Within LDA, orthorhombic Co1 La2 N3 [Immm, no. 71] is found to have a total magnetic moment of 1.87 μB/formula unit. orthorhombic Ge1 Mn1 Sc1 [Pnma, no. 62] was studied in optPBE-vdW (remark: not the ground state), where its total magnetic moment equals 2.22 μB/formula unit. Within B3LYP, A15 Cr₃Si (remark: in its own antiferromagnetic order) is found to have a total magnetic moment of 0.00 μB/formula unit. orthorhombic Cs1 Cu1 Np1 Se3 [Cmcm, no. 63] was studied in r2SCAN+rVV10, where its total magnetic moment equals 0.00 μB/formula unit. cubic F6 Hf1 Zn1 [Fm-3m, no. 225] was studied in PBE0, where its total magnetic moment equals 0.00 μB/formula unit. tetragonal Al1 Ni2 Pd1 [P4/mmm, no. 123] was studied in HSE03 (remark: another spin order may be lower), where its total magnetic moment equals 1.30 μB/formula unit. Within r2SCAN+rVV10, tetragonal Cd1 Cl2 Cs2 I2 [I4/mmm, no. 139] is found to have a total magnetic moment of 0.00 μB/formula unit. hexagonal Al1 Cu4 Ni1 [P-6, no. 174] was studied in r2SCAN, where its total magnetic moment equals 0.00 μB/formula unit. Within PBE, ScHfZr2 [P-6m2] is found to have a total magnetic moment of 0.00 μB/formula unit. Within r2SCAN, monoclinic Au1 Mn2 [C2/c, no. 15] is found to have a total magnetic moment of 0.05 μB/formula unit. BaHgO2 [R-3m] was studied in HSE06, where its total magnetic moment equals 0.00 μB/formula unit. Within PBE, half-Heusler HoPdBi (remark: 4f moments left out) is found to have a total magnetic moment of 0.00 μB/formula unit. tetragonal Al1 La2 O6 Ru1 [P4/mmm, no. 123] was studied in WC, where its total magnetic moment equals 0.00 μB/formula unit. Within LDA (VWN), monoclinic Fe3 Ni1 [P2/m, no. 10] is found to have a total magnetic moment of 7.93 μB/formula unit. 1T-CrTe₂ was studied in rev-vdW-DF2 (remark: the magnetic order is undecided), where its total magnetic moment equals 2.44 μB/formula unit. hexagonal Al1 Nb3 O6 [P6₃22, no. 182] was studied in r2SCAN, where its total magnetic moment equals 0.00 μB/formula unit.